First-principles data

| formula | space group | system | method | result |
|---|---|---|---|---|
| CuHf₄Rh | P4/mmm, no. 123 | point defect Au_{Cu}, 1 of 4 replaced | rev-vdW-DF2 | electronic DOS in a window of about ±0.4 eV centered on the Fermi energy 0.675 states/eV per atom |
| V2GaC | P63/mmc | - | PBEsol+SOC | electronic DOS in a window of about ±0.4 eV centered on the Fermi energy 0.574 states/eV per atom |
| AsGa₃N₅Sb₃ | P3m1, no. 156 | at 2 GPa | rev-vdW-DF2 | electronic DOS in a window of about ±0.4 eV centered on the Fermi energy 0.261 states/eV per atom |
| Ba₂CaGaO | P4/mmm, no. 123 | - | r²SCAN | electronic DOS in a window of about ±0.4 eV centered on the Fermi energy 0.466 states/eV per atom; maximum zone-centre phonon frequency ω_max of the modelled cell 396.5 1/cm |
| Nb₂TaW₅ | Fmmm, no. 69 | - | TASK | electronic DOS in a window of about ±0.4 eV centered on the Fermi energy 0.497 states/eV per atom |
| AuSnZr₆ | Pm-3, no. 200 | point defect Sn_{Zr}×, 32-atom supercell | r²SCAN | electronic DOS in a window of about ±0.4 eV centered on the Fermi energy 0.867 states/eV per atom |
| F₆FeNb | Fm-3m, no. 225 | point defect V_{Nb}×, 32-atom supercell | r²SCAN | electronic DOS in a window of about ±0.4 eV centered on the Fermi energy 0.240 states/eV per atom; spin polarization P close to the Fermi level -98.07 %; total magnetic moment per cell 17 μ_B |
| GaMg₂O₆Pt | R3, no. 146 | point defect Cd_{Ga}, 1 of 4 replaced | r²SCAN | electronic DOS in a window of about ±0.4 eV centered on the Fermi energy 0.461 states/eV per atom |
| La2Pt3NiAl4 | P-4m2 | - | HSE06 | electronic DOS in a window of about ±0.4 eV centered on the Fermi energy 0.588 states/eV per atom |
| AgAs₃La₂Rh₄ | C222, no. 21 | point defect Pt_{Rh} (site 2 of 3), 1 of 12 replaced | optB88-vdW | electronic DOS in a window of about ±0.4 eV centered on the Fermi energy 0.591 states/eV per atom |
| Hf2Zr2Se4STe3 | Pm | - | rVV10 | electronic DOS in a window of about ±0.4 eV centered on the Fermi energy 0.224 states/eV per atom; maximum zone-centre phonon frequency ω_max of the modelled cell 281.6 1/cm |
| FeGa₂Ru₃ | P4/mmm, no. 123 | - | r²SCAN | electronic DOS in a window of about ±0.4 eV centered on the Fermi energy 0.780 states/eV per atom; maximum site-projected spin moment 3.042 μ_B |